DFT results

compound & space group & functional & result \\
\hline
La3SnN2 & I4/mmm & DFT (r2SCAN) & cell volume 295.5 Å³; number of atoms in the cell 12 \\
cubic perovskite SrZrO3 & - & DFT (PBE) & cell volume V 72.75 Å³; number of atoms in the cell 5; volume per atom 14.55 Å³ \\
Cu3Zn2O5 & P222 & DFT (r2SCAN) & volume of the conventional unit cell (Z = 8) 897.6 Å³; volume per atom 11.22 Å³ \\
YbCuBi & P63mc & DFT (r2SCAN) & volume of the unit cell (6 atoms) 138.7 Å³ \\
MgPdS & F-43m & DFT (r2SCAN) & conventional cell volume 210.2 Å³; number of atoms in the cell 12; volume per atom 17.52 Å³ \\
PtSnI6 & R3 & DFT (PBE) & unit cell volume (hexagonal axes) 1038 Å³; number of atoms in the cell 24 \\
CaLa4Si3O13 & P63 & DFT (r2SCAN) & conventional cell volume (42 atoms) 576.2 Å³ \\
fluorite-type SrCl2 & - & optB88-vdW & conventional cell volume (12 atoms) 343.3 Å³ \\
KGd2AgS4 & Cmcm & DFT (r2SCAN) & unit cell volume 784.3 Å³; number of atoms in the cell 32 \\
Dy4NiIn & F-43m & DFT (r2SCAN) & cell volume (Z = 16) 2454 Å³ \\
TaW3Si8 & Cmmm & DFT (PBEsol) & unit cell volume 326.8 Å³; number of formula units Z 2 \\
Mg2BiCl & R3m & DFT (PBEsol) & unit cell volume (hexagonal axes, Z = 3) 316.2 Å³ \\
Pd5AuSn2 & Amm2 & SevenNet-0 (machine-learned potential) & volume of the conventional unit cell 272.3 Å³; number of formula units Z 2 \\
Sr4ZnCdPb4O2S12 & P-4 & HSE12s & conventional cell volume 630.7 Å³; number of formula units Z 1 \\
LaZrPt & P4/nmm & DFT (r2SCAN) & volume of the conventional unit cell 155.5 Å³; number of formula units Z 2; volume per atom 25.92 Å³ \\
Sn4SeS7 & P3m1 & r²SCAN+rVV10 & unit cell volume 282.2 Å³; number of formula units Z 1 \\